Simulation summary

Within r2SCAN meta-GGA, TaRhPt2 [I4/mmm] is found to have a formation energy per atom of -0.71 eV per atom.
Within BLYP, type-II clathrate Na3Si17 is found to have a formation energy per atom of 0.04 eV per atom.
Within revPBE+D3, CaPtO3 [Cmcm] is found to have a formation energy per atom of -1.56 eV per atom.
cubic CuPdMgSc [F-43m] was studied in r2SCAN meta-GGA, where its formation energy per atom equals -0.51 eV per atom.
monoclinic Mn2Na3SbO6 [C2/m] was studied in r2SCAN meta-GGA, where its formation energy per atom equals -1.88 eV per atom.
Within r2SCAN meta-GGA, Mn5Al8 [R3m] (remark: doubtful: it includes the strain energy of another functional's geometry) is found to have a formation energy per atom of -0.11 eV per atom. When it is measured, the formation enthalpy is -40.8 kcal/mol (298 K).
Within DFT (PBEsol), trigonal CdRbSbBr6 [P312] is found to have a formation energy per atom of -1.10 eV per atom.
Within r2SCAN meta-GGA, tetragonal Sn2CuRhLi4 [P-4m2] is found to have a formation energy per atom of -0.41 eV per atom.